Within DFT-HSE06, B3Be2KO7 (001) (#15) (top layer O, then Be, from the bulk band edges) is found to have a surface ionisation energy of 7.96 eV.
Within DFT-r2SCAN, a free-standing 2D crystal of MoS6SnW is found to have an ionisation energy of 6.03 eV.
Within HSEsol, F substituting for O (next to 2 Mn and 1 Pd) in a sheet of MnPdO4 (1 in 24) (remark: not the ground state) is found to have an ionisation energy of 8.45 eV.
Within r2SCAN+rVV10, B8 MgTe (10-10) (top layer Te, then 2 Mg, from the bulk band edges) is found to have a surface ionisation energy of 5.94 eV.
Within r2SCAN+rVV10, Al2AuCuTe4 (102) (#82) (top layer Te, then CuAuAl2Te3, from the bulk band edges) is found to have a surface ionisation energy of 5.02 eV.
Within DFT-r2SCAN, AsGe2P3Zn2 (001) (#5) (top layer a half-occupied layer of As, then Zn, from the bulk band edges) is found to have a surface ionisation energy of 4.73 eV.
The (100) surface of LiZn(SO4)F (Pnma) (ending in O over ZnSO2, from the bulk band edges) was studied in DFT-HSE06, where its surface ionisation energy equals 9.40 eV.
Within DFT-r2SCAN, the (201) surface of Mg3N2 (Ia-3) (ending in half a plane of Mg over Mg (out of Mg2N), N, MgN (out of Mg2N), half a plane of Mg and Mg, from the bulk band edges) is found to have a surface ionisation energy of 4.01 eV.
Within DFT-HSE06, the (001) surface of NaSrBO3 (P21/c) (ending in Na over O, from the bulk band edges) is found to have a surface ionisation energy of 4.67 eV.
Within DFT-r2SCAN, the (010) facet of ferberite (FeO4W) (#13) is found to have a surface ionisation energy of 4.46 eV.
Within DFT-r2SCAN, AlCu2InSSe3 (010) (#1) (top layer Se, then In, from the bulk band edges) is found to have a surface ionisation energy of 5.22 eV.
BaO12Sr3Ti4 (101) (#123) (top layer a half-occupied layer of BaO, then TiO2, from the bulk band edges) was studied in DFT-r2SCAN, where its surface ionisation energy equals 4.91 eV.
BaS4W (010) (#14) (top layer S, then S and S, from the bulk band edges) was studied in r2SCAN+rVV10, where its surface ionisation energy equals 6.48 eV.
The (110) surface of HgGaF5 (C2/c) was studied in r2SCAN+rVV10, where its surface ionisation energy equals 8.80 eV.
Within r2SCAN+rVV10, C2H10F10N2Np2 (100) (#15) (top layer F, then 2 F, from the bulk band edges) is found to have a surface ionisation energy of 6.76 eV.
Within DFT-HSE06, the (11-1) surface of Ag2GeTe3 (Cc) (ending in half a plane of Ag over Ag and Te, from the bulk band edges) is found to have a surface ionisation energy of 5.57 eV.
Within r2SCAN+rVV10, the (100) surface of Si2TeS3 (P21) is found to have a surface ionisation energy of 5.97 eV.
Within DFT-HSE06, Ga2S3TeZn (001) (#1) (top layer a half-occupied layer of Ga, then 2 S, from the bulk band edges) is found to have a surface ionisation energy of 6.87 eV.
Mg2Te3Zn (010) (#9) was studied in DFT-r2SCAN, where its surface ionisation energy equals 5.96 eV.